Computed values

formula & space group & case & method & mean atomic volume [A^3/atom] \\
\hline
LaMg2GaO5 & Cmcm & - & r²SCAN & 11.2 \\
Ir₃PtMn & R3m & at a pressure of 2.5 GPa & GGA-PBEsol & 13.6 \\